DFT (r2SCAN) predicts that ScZr2 (P6/mmm, #191) has an average imaginary part of the interband relative permittivity (800–2500 nm) of 32.
DFT (r2SCAN) gives Sc3Ag4Si4 (Immm, #71) an unscreened intraband plasma energy of 3.55 eV, a minimum unscreened ħω_p over polarizations of 2.83 eV, an energy of the lowest plasmon mode of 13.90 eV, a solar-weighted absorptance of an optically thick sample of 46 %, a luminous transmittance T_lum for a 10 nm thin film of 29 % and a width of the hyperbolic region of 0.00 eV.
HSE06+D3 predicts that CdBr2 (P63mc, #186) has a calculated band-gap energy of 4.08 eV. As measured, CdBr2 (R-3m) has a band gap of 4.5 eV.
DFT (r2SCAN) predicts that CoNi2 (Pnma) has an average QTAIM charge of Co of 0.18 e and an average QTAIM charge of Ni of -0.09 e.
r2SCAN+rVV10 gives CsTl2InCl4 (P2/m, #10) a first-neighbor distance r(Tl–Cl) of 3.16 Å, a first-neighbor distance r(In–Cl) of 3.24 Å and a first-neighbor distance r(Cs–Cl) of 3.33 Å.
DFT (r2SCAN) gives MoZn2Al (P4/mmm, #123) ([100]–[001] shear strain: +1.5%) a density of electronic states g(E) within roughly 0.2 eV on either side of the Fermi level of 0.551 states/eV per atom, an avg. Fermi velocity vF of 3.787 10⁵ m/s, an E(ε) − E(0) of 1.109 meV per atom and a shear stress of 1.645 GPa.
r2SCAN+rVV10 shifted to the HSE06 gap predicts that K2PbThS4 (P2/m, #10) has a calculated absorption threshold measured from the band-gap energy of 1.00 eV, a lowest photon energy with direct absorption coefficient α_dir ≥ 10 μm⁻¹ of 3.72 eV, an absorption coefficient at 589 nm from direct transitions of 0.00 per μm and a limiting efficiency of a 0.5-micrometre-thick solar cell based on the direct absorption spectrum of 1.6 %.
DFT (r2SCAN) gives Ag2Au3 (I4/mmm, #139) a 450 nm reflectance of 37 %, a 550 nm reflectance of 87 %, a 633 nm reflectance of 93 % and a 650 nm reflectance of 94 %.
DFT (r2SCAN) predicts that ordered CoGa0.5Al0.5 (Fm-3m, #225) has a d ln M/d ln V of 4.28 and a bulk modulus of 175 GPa.
r2SCAN+rVV10 predicts that non-crystalline SiB2.524N1.238 (ρ = 2.115 g/cm³) (remark: a learned potential made the glass) has a Cahill-Pohl minimum thermal conductivity at room temperature of 1.5 W m⁻¹ K⁻¹, a glass-limit thermal conductivity from Cahill's formula for T ≫ ΘD of 2.1 W m⁻¹ K⁻¹, a longitudinal sound speed cL of 9.32 km/s and a transverse sound velocity of 5.40 km/s.
AFQMC on cohesion (against r2SCAN+rVV10) predicts that anti-Ruddlesden–Popper Ba4As2O (I4/mmm, #139) has an AFQMC correction to the cohesive energy of -0.35 eV/atom.
DFT (r2SCAN) gives YAgIn2 (P4/mmm, #123) a number of electrons in occupied 4d states per Y atom of 2.3, a centroid of the occupied Y 4d PDOS (EF = 0) of -1.87 eV, a number of electrons in occupied 4d states per Ag atom of 9.8, a centroid of the occupied Ag 4d PDOS (EF = 0) of -4.78 eV, a number of electrons in occupied 5s states per In atom of 1.2 and a centroid of the occupied In 5s PDOS (EF = 0) of -5.38 eV.
AM05 gives Mg2ZnO3 (P4/nmm, #129) (+1.5% [100] uniaxial strain) an E(ε) − E(0) of 1.725 meV per atom and a uniaxial stress (tension positive) of 3.910 GPa.
rigid-ion Morse (force field) gives rutile SnO2 (biaxially strained by +3% in the (100) plane) a lowest zone-center optical phonon frequency (negative if imaginary) of 167.0 cm⁻¹.
r2SCAN+U+rVV10 gives Cu3Cr2F17 (C2/m, #12) a shear elastic modulus of 31 GPa and an E-modulus of 74 GPa.
DFT (r2SCAN) predicts that NaBa3BiO6 (R-3c, #167) (at 600 kelvin) has a lattice thermal conductivity (κl) along [100] of 1.7 W m⁻¹ K⁻¹, a lattice thermal conductivity κl in the b direction of 1.7 W m⁻¹ K⁻¹ and a lattice part of the thermal conductivity along c of 1.8 W m⁻¹ K⁻¹.
DFT (LDA) gives Nb5WCo4 (P4/mmm, #123) a density of electronic states g(E) within roughly 0.2 eV on either side of the Fermi level of 1.071 states/eV per atom.
DFT (r2SCAN) gives CuGeON (Pmc21, #26) a Cu RMS displacement per axis at 298 K of 0.095 Å, a Ge RMS displacement per axis at 298 K of 0.069 Å, an O RMS displacement per axis at 298 K of 0.096 Å and a N RMS displacement per axis at 298 K of 0.075 Å.
r2SCAN+rVV10 with HSE06 band edges predicts that F_S in KLaS2 (R-3m, #166) (at the chemical potential limit most favorable to the defect) has a formation energy in the +1 charge state with the Fermi level at the valence band maximum of -2.15 eV and a formation energy in the 0 charge state with the Fermi level at the valence band maximum of 1.26 eV.
DFT (r2SCAN) predicts that YIrPdGe2 (I-4m2, #119) has a volume per atom of 17.8 Å³ per atom.
hybrid DFT (HSE06) gives NaSm2US6 (R3, #146) (remark: 4f levels left out) a calculated smallest direct band-gap energy Eg,dir of 2.86 eV.
PBEsol+SOC gives yuanjiangite (AuSn) a superconducting Tc for a Coulomb pseudopotential of 0.10 of 0.83 K and a superconducting Tc for a Coulomb pseudopotential of 0.16 of 0.24 K.
DFT (r2SCAN) gives ScZrIr (Pnma, #62) a Zr quadrupolar coupling magnitude of 12.2 MHz and a highest pure quadrupole resonance frequency of zirconium of 3.39 MHz.
DFT-PBEsol predicts that ScGaAl2N4 (Pmm2, #25) (biaxially strained by +1% in the (001) plane) has a volume per atom of 11.7 Å³ per atom.
PET-OMat-S (machine-learned potential) predicts that TaW3Ag2 (Cmmm) has a volume per atom of 16.9 Å³ per atom.
r2SCAN with HSE06 band edges predicts that Zr_Si in CaZrSi2O7 (C2, #5) has a zero-phonon transition energy for electron capture by the q = +1 defect of 5.45 eV, a dFC (electron capture, initial charge state +1) of 1.58 eV, a mean phonon energy ħω for electron capture at q = +1 of 66 meV, a lower-bound estimate of the Huang–Rhys parameter S for electron trapping in charge state +1 of 23.8, a classical electron capture barrier ΔEb (initial charge +1) of 2.38 eV and a peak emission energy Eem for electron capture at charge +1 (if radiative) of 3.88 eV.
DFT (r2SCAN) gives stannite-type Cu2FeGeS4 (remark: without LO-TO splitting) a highest-frequency Γ mode without LO–TO splitting of 360 cm⁻¹.
DFT-PBEsol gives Li2PbGeSe2S2 (Fmm2, #42) a formation energy from the elements of -0.78 eV/atom.
LAK gives PbGe2SSe2 (Imm2, #44) (at a pressure of 6 GPa) a median energy of optical transitions of 2.840 eV.
MACE-MPA-0+D3(BJ) (machine-learned potential) gives MgBiO3 (R3, #146) a volume per atom of 12.7 Å³ per atom.
r2SCAN+rVV10 gives Si(110) (Fd-3m) grown on YAlO3(100) (Pnma), lattice match 2 an interface separation energy of 2.00 J m-2, a shortest film–substrate distance of 1.77 Å and an interface dipole (ID) of 2.33 eV.
DFT (r2SCAN) gives LaCo3Ga2 (P6/mmm, #191) a (ρλ)_max (worst transport axis) of 28.1 ×10⁻¹⁶ Ω m².